Computed values

Calculations on the (001) surface of NaS2 in I-42d (ending in Na over 2 S and 2 S, from the bulk band edges) with HSE06 yield a surface ionization energy of 5.03 eV.
With HSE06, we obtain for the (010) surface plane of Sm(NH2SO3)3·H2O in P-1 (outermost layer H, subsurface N, from the bulk band edges) (remark: 4f levels left out) a surface ionization energy of 8.08 eV.
With r²SCAN+rVV10, we obtain for the (001) surface plane of Al2AsLiS2 in I-4m2 a surface ionization energy of 4.04 eV.
Calculations on the (001) surface plane of Fe2MgO4 in Cmcm (outermost layer O, subsurface Fe, from the bulk band edges) with r²SCAN+U yield a surface ionization energy of 6.75 eV.
Calculations on the (110) surface plane of Al2GeTe in I-42d with r2SCAN yield a surface ionization energy of 5.04 eV.
With HSE06, we obtain for the (10-12) surface of hexagonal BaTiO3 in P63/mmc (ending in 2 O over BaO (out of Ba4O4), Ti and O, from the bulk band edges) a surface ionization energy of 6.67 eV.
Calculations on the (112) surface plane of kesterite Cu2GeS4Zn in I-4 (outermost layer S (out of 4 S), subsurface Cu2ZnGe, from the bulk band edges) with HSE06 yield a surface ionization energy of 7.13 eV.
Calculations on the (001) surface plane of N4Sr2TiZr in P4/nmm with r2SCAN yield a surface ionization energy of 2.88 eV.
With HSE06, we obtain for the (101) surface of Bi2Cu2O2TeSe in P4mm (ending in Bi over O, from the bulk band edges) a surface ionization energy of 3.96 eV.
Calculations on the (10-11) surface plane of 9R-BaMnO3 (outermost layer Ba, subsurface O, from the bulk band edges) with HSE06 yield a surface ionization energy of 5.82 eV.
With r2SCAN, we obtain for a bromine dopant on an oxygen site (site 1 of 3) in a sheet of AsO2 (1 in every 16 substituted) (remark: doubtful) an ionization potential of 6.79 eV.
With r2SCAN, we obtain for the (110) surface of MgGa2O4 in P4122 (ending in half a plane of Ga over MgGaO4 and Ga, from the bulk band edges) a surface ionization energy of 6.81 eV.